Computed values

antifluorite potassium oxide by DFT (r2SCAN) => highest polar longitudinal frequency 354 cm-1
K3Mg2SnCl9 (#164) by r²SCAN+rVV10 => hole mass (in the ab plane) 1.8 m_e, hole mass (along c) 36 m_e
La3MnN5 (I4/mcm) by DFT (r2SCAN) => calculated whole band gap of the insulating spin 0.68 eV
NiCoP2S6 (C2) by r²SCAN+rVV10 => largest spin moment within a sphere 2.44 μB